First-principles data

Q: What does DFT-r2SCAN give for Ti2MnCo5B2 (P4/mbm)?
A: The bulk modulus is 211 GPa.